- amorphous TiO2, Cu on Ti's site, mean over sites: HSE (remark: this method missed its lab check; a learned potential made the glass) vertical level above valence band (charge 0 to -1) 4.08 eV, vertical level above valence band (charge -1 to -2) 2.41 eV, vertical level below conduction band (charge -1 to -2) 1.83 eV, vertical level above valence band (charge -2 to -1) 0.30 eV, vertical level below conduction band (charge -2 to -1) 3.94 eV